First-principles data

Q: What does r²SCAN shifted to the HSE06 gap with spin–orbit coupling give for La2H2ICl3 (P3m1)?
A: The n⊥c (λ = 589 nm) is 2.10 and the refractive index at 589 nm for light polarized along c is 1.99.

Q: What does r²SCAN+rVV10 give for rhombohedral GeTe(11-20) covered by BaO2H2(001)?
A: The work of separation per unit area is 0.47 J m⁻², the closest atomic contact across the interface is 1.75 Å and the interface dipole barrier is -1.12 eV.

Q: What does r²SCAN give for La2YSnC (#123)?
A: The interband imaginary permittivity ε″ at 3 eV is 14 and the interband imaginary permittivity ε″ at 5 eV is 8.4.

Task: estimate the r²SCAN+rVV10 result for BaGa2SnS6 (#15).
Answer: mh at 15° to the (100) plane normal 0.88 m_0, hole mass along the b-axis 1.9 m_0 and hole effective mass at 15 degrees from the crystallographic c direction 2.6 m_0

Task: estimate the r²SCAN result for RbCrP2O5S2 (#5).
Answer: energy above the convex hull 46 meV atom⁻¹, crystal binding energy relative to isolated atoms 4.77 eV atom⁻¹ and density ρ 2.71 g/cm³

Task: estimate the r²SCAN result for Ca5(PO4)3F (#176).
Answer: energy above the convex hull 0.0 meV atom⁻¹, crystal binding energy relative to isolated atoms 5.90 eV atom⁻¹ and density ρ 3.21 g/cm³
When it is measured, the density is 3.189 g/cm³ (apatite, single crystal).

Q: What does MACE-MPA-0 (machine-learned potential) give for Ba2PtAl (R3m)?
A: The formation enthalpy is -0.61 eV atom⁻¹.

Q: What does r²SCAN with spin–orbit coupling give for FeRh5Pt2 (#139)?
A: The Pt orbital magnetic moment (spin quantization axis along c) is -0.003 Bohr magnetons.

Task: estimate the r²SCAN result for Sc2Mg3Hf2 (Cmmm).
Answer: average net Bader charge per Sc atom 1.16 e, average net Bader charge per Mg atom 0.11 e and average net Bader charge per Hf atom -1.33 e

Task: estimate the r²SCAN result for Pd2SeS (#77).
Answer: net spin moment 0.00 μB per atom

Task: estimate the r²SCAN+rVV10 result for Li2CeAcTe4 (P2/m).
Answer: electron DOS effective mass 3.8 m_0, Nc at 300 K 1.9e+20 per cm³, spacing of the two lowest conduction bands in the spin channel of the CBM 0.00 eV, m*_DOS,h 27 m_0, VB effective density of states at 300 K 3.4e+21 per cm³ and splitting between the top valence band and the next same-spin band 0.54 eV

Task: estimate the r²SCAN+rVV10 result for C11H11BrO2S (Cc).
Answer: energy above the convex hull 218 meV atom⁻¹, crystal binding energy relative to isolated atoms 4.79 eV atom⁻¹ and density ρ 1.76 g/cm³

Task: estimate the r²SCAN+rVV10 result for NdPt2(110) covered by Ti2AlN(0001).
Answer: work of separation per unit area 4.20 J m⁻², closest atomic contact across the interface 2.39 Å and Φ(Ti2AlN) − Φ(NdPt2) 1.24 eV

Task: estimate the r²SCAN+rVV10 result for BaSeF(111) (#12) (Se termination above F, from the bulk band edges).
Answer: surface ionization potential 4.61 eV

Task: estimate the AMSET (on r²SCAN's bands) result for CuZnSiPSe2 (#122) (light: 638, lifetime: 1, gap: HSE06, bands: semilocal).
Answer: electron mobility (μe) of the cell's absorber 611.6 cm²/(V s) and hole mobility (μh) of the cell's absorber 84.7 cm²/(V s)

Q: What does r²SCAN give for Bi2IrO6 (#7) (at a temperature of 300 K)?
A: The frequency at which the normalised accumulated lattice thermal conductivity for 100 nm crystallites reaches 50% is 80 cm⁻¹ and the frequency at which the normalised accumulated lattice thermal conductivity for 100 nm crystallites reaches 90% is 418 cm⁻¹.

Task: estimate the r²SCAN result for TaVCrRu (F-43m).
Answer: bare conduction-electron plasma energy Ep 3.34 eV, position of the lowest plasmon resonance 10.95 eV, plasmonic FOM (−Re ε/Im ε) at 633 nm 0.10, solar absorptivity of the opaque material 35 %, T_vis of a 10 nm film 12 % and average imaginary part of the interband relative permittivity (800–2500 nm) 62

Task: estimate the GGA-PBEsol result for CrMoSi4C6 (P3m1) (remark: without LO-TO splitting).
Answer: highest optical phonon frequency at Γ 796 cm⁻¹

Q: What does r²SCAN give for Ba3Ag4Sn2 (#12)?
A: The number of 5p electrons per barium atom in filled states is 6.0, the centre of gravity of the occupied Ba 5p states with respect to the Fermi energy is -13.82 eV, the number of 4d electrons per silver atom in filled states is 9.9, the centre of gravity of the occupied Ag 4d states with respect to the Fermi energy is -4.68 eV, the number of 5s electrons per tin atom in filled states is 1.7 and the centre of gravity of the occupied Sn 5s states with respect to the Fermi energy is -6.90 eV.

Q: What does rev-vdW-DF2 give for Pt3SSe5 (#8)?
A: The density of states within about 0.2 eV of the Fermi energy is 0.209 states/eV per atom.

Task: estimate the r²SCAN+U result for BaCaCoF6 (#163) (remark: has imaginary modes).
Answer: softest phonon mode frequency (negative if unstable) -26 cm⁻¹, phonon cut-off frequency ν_max 462 cm⁻¹ and maximum longitudinal phonon frequency at the Gamma point 462 cm⁻¹

Task: estimate the r²SCAN+rVV10 result for TiGeTe6 (#12).
Answer: minimum titanium–germanium bond distance d_min 2.65 Å, minimum germanium–tellurium bond distance d_min 2.72 Å, closest Te–Te contact distance 2.82 Å and minimum titanium–tellurium bond distance d_min 2.83 Å

Task: estimate the r²SCAN+rVV10 result for PbSe (#194).
Answer: energy above the convex hull 96 meV atom⁻¹, crystal binding energy relative to isolated atoms 3.48 eV atom⁻¹, density ρ 8.20 g/cm³ and energy of formation including the spin-orbit interaction -0.473 eV atom⁻¹
In the lab, PbSe (Fm-3m) shows a cohesive energy of 523 kJ/mol (heats of formation), a density of 8.3 g/cm³ and a formation enthalpy of -98.5 kJ/mol, or -0.51044 eV/atom (298.15 K).

Task: estimate the r²SCAN result for K3Nb3O6(BO3)2 (P-62m) (remark: has imaginary modes).
Answer: softest phonon mode frequency (negative if unstable) -140 cm⁻¹, phonon cut-off frequency ν_max 1408 cm⁻¹ and maximum longitudinal phonon frequency at the Gamma point 1408 cm⁻¹